Simulation summary

## cubic Laves phase ScNi2
revTPSS results
volume of the conventional unit cell: 316.8 Å³
number of atoms in the cell: 24

## tetragonal Ba2ZrTiO6 (P4/mmm, tetragonal)
DFT-PBE results
volume of the conventional unit cell: 141.4 Å³
number of formula units Z: 1